1. B1 yttrium monoselenide: LDA unit cell volume 178.8 Å³, number of formula units Z 4, volume per atom 22.34 Å³
2. PtRbCsCl6 (space group No. 216): GGA-PBE volume of the unit cell (36 atoms) 1123 Å³, volume per atom 31.19 Å³